DFT results

## orthorhombic La2RhPt9 (space group Cmmm)
DFT-r2SCAN results
volume of the conventional unit cell: 444.7 Å³
number of formula units Z: 2

## Hf35TlSn3GeC28Sb10 (space group R3)
DFT-r2SCAN results
conventional cell volume (hexagonal axes, 234 atoms): 4182 Å³

## trigonal AuBiSn2 (space group P-3m1)
DFT-PBEsol results
unit cell volume (Z = 1): 108.0 Å³
volume per atom: 27.00 Å³

## 1T-LiTiSe2 (space group P-3m1)
DFT-PBEsol results
unit cell volume: 70.64 Å³
number of atoms in the cell: 4

## Sc2InGaO6 (space group R3)
rVV10 results
unit cell volume (hexagonal axes, 30 atoms): 358.1 Å³

## orthorhombic CaZr2SeO8 (space group Cmmm)
MACE-MPA-0 (machine-learned potential) results
volume of the unit cell: 303.9 Å³
number of formula units Z: 2

## rhombohedral Li2Mg3SnTe2 (space group R-3m)
DFT-r2SCAN results
unit-cell volume (hexagonal axes, Z = 3): 602.6 Å³
volume per atom: 25.11 Å³

## monoclinic ZrTiN2 (space group C2/m)
DFT-PBEsol results
cell volume V: 170.4 Å³
number of formula units Z: 4
volume per atom: 10.65 Å³

## triclinic Fe9Al8In4 (space group P1)
PET-OMat-S (machine-learned potential) results
unit cell volume (Z = 1): 313.1 Å³
volume per atom: 14.91 Å³

## monoclinic Ca2Cu2HfS5 (space group C2/m)
DFT-HSE06 results
cell volume (Z = 4): 865.6 Å³
volume per atom: 21.64 Å³

## triclinic Au2SnMoS6 (space group P1)
r2SCAN+rVV10 results
unit cell volume (Z = 8): 1794 Å³

## β-HfNBr (space group R-3m)
PBE+D3(BJ) results
cell volume (hexagonal axes): 327.6 Å³
number of atoms in the cell: 18
volume per atom: 18.20 Å³